Ga3AlAs4 (I-42m)
functional: r2SCAN
crystal density: 4.88 g/cc
energy above the convex hull of competing phases: 3 meV/atom
E_coh per atom: 3.44 eV/atom

Ti6ZnSe2 (P-62m)
functional: r2SCAN
hyperbolic bandwidth: 0.00 eV
average interband contribution to Im(ε) in the 800–2500 nm range: 49

Cs2Pt(CN)4Cl2 (C2/c)
functional: r2SCAN
Vzz at the Cs nucleus: 5.13 ×10²¹ V/m²
asymmetry parameter η of the Cs EFG tensor: 0.95
Cs quadrupolar coupling magnitude: 0.426 MHz
highest-frequency Cs NQR line: 0.082 MHz
Vzz at the Cl nucleus: 31.6 ×10²¹ V/m²
asymmetry parameter η of the Cl EFG tensor: 0.04

LaCrTe3 (Pnma)
functional: r2SCAN+rVV10
electron DOS mass mde: 3.3 m_e
conduction band effective density of states Nc at room temperature: 1.5e+20 cm⁻³
E(next same-spin CB) − E(lowest CB): 0.00 eV
mh: 0.54 m_e
hole DOS mass mdh: 0.81 m_e
effective density of states in the valence band at room temperature: 1.8e+19 cm⁻³

SnPdAuAg(11-20) surface (No. 156), 9.2 Å film
functional: r2SCAN
average nearest-neighbor distance: 2.663 Å
slab thickness between the outermost nuclei: 8.793 Å
minimum atomic pair distance r_min: 2.550 Å

VTlLi₂Se₄ (No. 121)
functional: r2SCAN+rVV10
electron band mass: 1.70 m_e

SnAl₂Ag₃Sr₆ (No. 5)
functional: r2SCAN
density of states within about 0.4 eV of the Fermi energy: 0.727 states/eV per atom
frequency of the highest optical mode at Γ in the computed cell: 223.4 1/cm
ΔE_mix vs. Amm2 Sr₂AgAl and Amm2 Sr₂AgSn: -0.962 meV/atom

NbBa₃F₁₀ (No. 63)
functional: r2SCAN
site-projected magnetic moment of Nb: 0.50 μ_B